First-principles data

r2SCAN meta-GGA run on AuMg2Sr8 in C2/m, monoclinic finished: total spin mag. moment incl. SO coupling = 1.33 μB per formula unit